Calculated properties

We ran PBE+D3(BJ) on rhombohedral BiSb$_3$Te$_6$ (space group R3m, no. 160) and found that its cell volume V (hexagonal axes, 30 atoms) is 955.8 Å³.
When monoclinic Zn$_5$Cd$_3$S$_8$ (space group Cm, no. 8) is calculated with GGA-PBEsol, the unit cell volume is 678.2 Å³ and the number of formula units Z is 2.
When orthorhombic AgZn$_2$AlO$_4$ (space group Fmm2, no. 42) is calculated with r²SCAN, the unit-cell volume (32 atoms) is 388.9 Å³.
We ran GGA-PBEsol on rhombohedral Zr$_5$C$_4$O (space group R$\bar{3}$m, no. 166) and found that its cell volume (hexagonal axes, 30 atoms) is 378.2 Å³ and its volume per atom is 12.61 Å³.